{"formula": "tetragonal Zn4Cu3MgLa2", "sg": "P-4m2", "xc": "r2SCAN", "distance to the convex hull [meV atom⁻¹]": 70, "cohesive energy [eV/atom]": 2.94, "density of states at the Fermi level [per eV per atom]": 0.67, "Sommerfeld parameter γ from the bare DOS at E_F [mJ/(mol K²)]": 15.9, "theoretical density [g/cc]": 6.53}
{"formula": "tetragonal Al2Ni2Y", "sg": "I4/mmm", "xc": "r2SCAN", "distance to the convex hull [meV atom⁻¹]": 52, "cohesive energy [eV/atom]": 4.71, "density of states at the Fermi level [per eV per atom]": 0.71, "Sommerfeld parameter γ from the bare DOS at E_F [mJ/(mol K²)]": 8.35, "theoretical density [g/cc]": 5.32}
{"formula": "Fe3Co8Ga5", "sg": "R-3m", "xc": "r2SCAN", "distance to the convex hull [meV atom⁻¹]": 7, "cohesive energy [eV/atom]": 4.35, "density of states at the Fermi level [per eV per atom]": 0.31, "Sommerfeld parameter γ from the bare DOS at E_F [mJ/(mol K²)]": 11.8, "theoretical density [g/cc]": 8.90}
{"formula": "HfMnGe", "sg": "I4/mmm", "xc": "r2SCAN", "distance to the convex hull [meV atom⁻¹]": 57, "cohesive energy [eV/atom]": 5.06, "density of states at the Fermi level [per eV per atom]": 0.62, "Sommerfeld parameter γ from the bare DOS at E_F [mJ/(mol K²)]": 4.41, "theoretical density [g/cc]": 10.1, "ΔE_f with SOC [eV/atom]": -0.576}